DFT results

β-thallium tellurite, Pb atom occupying a Tl lattice site ($\mathrm{Pb_{Tl}}$), site 4e, (x, y, z) = (0.0, 0.23, 0.39), μ limit with the lowest defect E$_{form}$
functional: r2SCAN+rVV10 with HSE06 band edges
defect formation energy at the valence band maximum (q = +1): -1.35 eV
defect formation energy at the valence band maximum (q = -1): 3.98 eV